DFT results

With DFT (r2SCAN), we obtain for the (0 1 0) face of KAsO3 (P2_12_12_1) (O-terminated, with O beneath, from the bulk band edges) a surface IP of 8.22 eV.

Calculations on the manganese nitride Mn2N (Pnnm) with r2SCAN+SOC yield a net magnetization of 1.68 μ_B/atom.

Calculations on Cu2GeO3 (Cmc2_1) (temperature: 300) with DFT (r2SCAN) yield a LTC in the direction of easiest heat flow at 300 K from the phonon Boltzmann equation at the r2SCAN level of 4.15 W m⁻¹ K⁻¹, a r2SCAN-BTE orientationally averaged lattice thermal conductivity at 300 K in the isotopically pure limit of 2.71 W m⁻¹ K⁻¹, a proportion of heat-carrying phonon scattering due to four-phonon interactions in an r2SCAN BTE calculation at 300 K of 34.4 %, a phonon mean free path at 50% cumulative lattice thermal conductivity at 300 K (BTE, r2SCAN) of 6.5 nm, a lattice thermal conductivity κa at 300 K from r2SCAN BTE calculations of 1.19 W m⁻¹ K⁻¹ and a b-axis κl at T = 300 K obtained by solving the BTE with the r²SCAN functional of 2.71 W m⁻¹ K⁻¹.

Calculations on the cesium silver gold selenide Cs2AgAuSe2 (P-6m2) with LDA+SOC yield a C13 of 17.77 GPa, a C33 of 47.75 GPa, a C44 of 15.83 GPa, a νH of 0.308, a longitudinal sound velocity vl (polycrystalline) of 3.058 km/s and a transverse elastic wave velocity in the polycrystal of 1.610 km/s.

With hybrid DFT (HSE06), we obtain for the zirconium tantalum niobium sulfide Zr2TaNb5S12 (P1) a calculated band gap Eg of 1.05 eV.

With DFT (r2SCAN), we obtain for the calcium silver nitride Ca6Ag2N (P2_1/c) an EFG Vzz (Ag) of 4.74 ×10²¹ V/m², a (Vxx − Vyy)/Vzz at the Ag site of 0.36, an EFG Vzz (N) of -0.38 ×10²¹ V/m², a (Vxx − Vyy)/Vzz at the N site of 0.90, an absolute value of the nuclear quadrupole coupling constant of nitrogen of 0.186 MHz and a highest N NQR frequency of 0.181 MHz.

Calculations on TiV3C2 (P3m1) with SevenNet-0 (machine-learned potential) yield a ΔEf of -0.54 eV per atom.

With G0W0 from r2SCAN (with r2SCAN's spin-orbit coupling added), we obtain for BiMgCdAlTe2 (Imm2) a calculated G0W0+SOC direct band gap of 0.70 eV and a calculated offset of the smallest direct gap above the band gap in G0W0 with SOC of 0.03 eV.

With r2SCAN+rVV10, we obtain for the rubidium lanthanum selenide RbLaSe2 (R-3m) an avg. Bader charge (Rb) of 0.79 e, an avg. Bader charge (La) of 1.86 e and an avg. Bader charge (Se) of -1.33 e.

With DFT (r2SCAN), we obtain for intermetallic Zr13Pd10Cu3Sn13 (P1) a volume of 21.1 Å³/atom.

With DFT (r2SCAN), we obtain for the niobium molybdenum antimonide Nb2MoSb (Ama2) an optical dielectric constant (real part, 633 nm) of 5.9 and an ε2 at 633 nm of 36.

With HSE06+SOC, we obtain for electrons in the conduction band of intermetallic Zr3Pd4Bi4 (I-42m) a highest power factor normalised by the relaxation time at 300 K of 11 ×10¹⁰ W/(m K² s), a highest power factor normalised by the relaxation time at 600 K of 35 ×10¹⁰ W/(m K² s) and a highest power factor normalised by the relaxation time at 900 K of 58 ×10¹⁰ W/(m K² s).

Calculations on electrons in Ca4P2O (I4/mmm) with r2SCAN+SOC yield a thermopower S with 1e+18 carriers/cm³ at 600 K of -466 uV/K, a thermopower S with 1e+19 carriers/cm³ at 600 K of -272 uV/K and a thermopower S with 1e+20 carriers/cm³ at 600 K of -108 uV/K.

Calculations on FeCo7Rh2 (P-1) with DFT (r2SCAN) yield a volume of 11.8 Å³/atom.

With hybrid DFT (HSE06), we obtain for the nickel zirconium fluoride NiZrF6 (Fm-3m) a calculated band gap Eg of 6.62 eV.

With DFT (r2SCAN), we obtain for the calcium tin oxide Ca2Sn3O8 (C2/m) an electron effective mass along b of 0.33 m₀, an effective mass mn* for electrons 5° away from the c axis of 0.38 m₀ and an electron mass in a direction 5° away from the perpendicular to the b–c plane of 0.44 m₀.

Calculations on intermetallic MgNbRh2 (I4/mmm) with DFT (r2SCAN) yield an avg. Bader charge (Mg) of 1.58 e, an avg. Bader charge (Nb) of 1.26 e and an avg. Bader charge (Rh) of -1.42 e.

Calculations on intermetallic Mg2Y3Zn (P-3m1) with hybrid DFT (HSE06) yield a calculated band gap Eg of 0.00 eV.

With r2SCAN+U, we obtain for SrTiO2 (I4/mmm) a density of 4.66 g cm⁻³, an energy relative to the most stable decomposition products of 202 meV/atom and a DOS at EF of 0.10 per eV per atom.

With DFT (r2SCAN), we obtain for the barium strontium gallium silicide BaSrGaSi (Amm2) a σ_abs/V for a small spherical nanoparticle in water at λ = 400–700 nm of 15 μm²/μm³ and a σ_abs/V for a small spherical nanoparticle in water at λ = 700–1350 nm of 5.2 μm²/μm³.

Calculations on ordered Hf0.5Zr0.5Ir (Cmcm) with DFT (r2SCAN) (remark: metallic, and in good metals electrons carry most of the heat) yield a ratio of bulk to shear moduli (K/G) of 2.78, a speed of longitudinal sound waves of 4.52 km/s, a shear sound velocity of 2.23 km/s, an average sound velocity of 2.51 km/s, a T_Debye of 284 K and a minimum lattice contribution to the thermal conductivity of 0.73 W m⁻¹ K⁻¹.

With r2SCAN+rVV10, we obtain for the cobalt platinum iridium telluride CoPt2IrTe6 (P2/m) (spin-restricted) a volume of 23.3 Å³/atom.

With hybrid DFT (HSE06), we obtain for SnBrI (Pnma) ((001) plane strained biaxially by +0.5%) a calculated Eg (direct) of 3.071 eV.

Calculations on the orthorhombic LaScO3(001)/cubic ZnGa2O4(110) heterojunction with r2SCAN+rVV10 with HSE06 band edges yield a VBO (LaScO3 − ZnGa2O4) of 0.27 eV and a CBO (LaScO3 − ZnGa2O4) of 1.69 eV.

With DFT (r2SCAN), we obtain for MgGaAl2 (P4/mmm) an optical dielectric constant (real part, 633 nm) of -55 and an ε2 at 633 nm of 36.

Calculations on HfGeS4 (Cmc2_1) with r2SCAN+rVV10 yield a calculated band gap Eg of 1.05 eV.

With DFT (r2SCAN), we obtain for intermetallic Ca2MgAu2Al3 (Cm) a Fermi-level density of states g(EF) in the presence of SOC of 0.39 per eV per atom.

Calculations on intermetallic AgGa4Sn (C2/m) with DFT (r2SCAN) yield an EFG Vzz (Ag) of 2.91 ×10²¹ V/m², a (Vxx − Vyy)/Vzz at the Ag site of 0.80, an EFG Vzz (Sn) of -6.20 ×10²¹ V/m² and a (Vxx − Vyy)/Vzz at the Sn site of 0.67.

With r2SCAN+U, we obtain for KMn4(PO4)3 (Pnma) a nearest-neighbour P–O distance of 1.52 Å, a nearest-neighbour Mn–O distance of 2.06 Å and a nearest-neighbour K–O distance of 2.68 Å.

With r2SCAN with HSE06 band edges, we obtain for N on the O site in Ba2Y(CO3)2F3 (Pbcn) (8d site (0.2, 0.12, 0.86), growth conditions most favorable to the defect) a ΔHf (EF = E_VBM + Eg/2) of 2.33 eV.

Calculations on Ba4Ag2Ga (R-3m) with DFT (r2SCAN) yield a bulk resistivity times mean free path along the axis where the product is largest of 34.2 ×10⁻¹⁶ Ω m² and a spin polarization P of the electric current of -20 %.

Calculations on Co2SiGe2 (P-3m1) with DFT-PBEsol yield a ΔEf of -0.30 eV per atom.